Computed values

Q: What does r2SCAN give for WFe4Pt5 (space group #123)?
A: The d(log moment)/d(log volume) is 0.39 and the bulk modulus under hydrostatic loading is 230 GPa.

Q: What does r2SCAN+U give for Ag3FeF7 (space group #65)?
A: The d(log moment)/d(log volume) is -0.09 and the bulk modulus under hydrostatic loading is 66.8 GPa.

Q: What does r2SCAN give for BaEu6H2Si3B6O26 (space group P6mm)?
A: The d(log moment)/d(log volume) is 0.15 and the bulk modulus under hydrostatic loading is 139 GPa.

Q: What does r2SCAN give for TiMn3Pd12 (space group #123)?
A: The d(log moment)/d(log volume) is 0.20 and the bulk modulus under hydrostatic loading is 169 GPa.

Task: estimate the r2SCAN result for YCoNiGa2 (space group #119).
Answer: d(log moment)/d(log volume) 1.71 and bulk modulus under hydrostatic loading 109 GPa

Task: estimate the r2SCAN result for V3Ni2Rh3 (space group Immm).
Answer: d(log moment)/d(log volume) 4.55 and bulk modulus under hydrostatic loading 231 GPa

Task: estimate the r2SCAN result for Y2ZnGe (space group P21/m).
Answer: d(log moment)/d(log volume) -0.96 and bulk modulus under hydrostatic loading 74.0 GPa

Q: What does r2SCAN give for FeTa2Se4 (space group #12)?
A: The d(log moment)/d(log volume) is 0.28 and the bulk modulus under hydrostatic loading is 83.8 GPa.